Simulation summary

crystal	symmetry	system	theory	result
KHCO3	P21/c	-	r2SCAN+rVV10	bulk modulus 30 GPa
C26H18N4	P-1	-	r2SCAN+rVV10	energy above hull 216 meV/atom; cohesive energy 5.40 eV/atom; density 1.39 g/cm³
Cd_Al, Cd_Ga or Cd_In at the In0.5Al0.5As/In0.5Ga0.5As(001) interface	-	1.44×10¹⁴ per cm²	HSE06	energy relative to the main interface site (in place of Ga, in the interior of In0.5Ga0.5As) -0.02 eV; energy relative to the main interface site (in place of Ga, in the fourth atomic layer of In0.5Ga0.5As) 0.00 eV; energy relative to the main interface site (in place of Ga, in the second atomic layer of In0.5Ga0.5As) 0.01 eV; energy relative to the main interface site (in place of Al, in the interior of In0.5Al0.5As) 0.11 eV
In2CrS4	Imma	-	r2SCAN	elastic constant (C44) 35.0 GPa; elastic constant (C55) 33.5 GPa; elastic constant (C66) 13.7 GPa